With r2SCAN+rVV10, we obtain for Sr$_2$CaAl$_2$Sb$_4$ in C2/m, no. 12 an elastic stiffness C44 of 17.8 GPa, an elastic stiffness C55 of 18.2 GPa, an elastic stiffness C66 of 20.0 GPa, an elastic stiffness C15 of 1.0 GPa, an elastic stiffness C25 of -4.0 GPa and an elastic stiffness C35 of 1.5 GPa.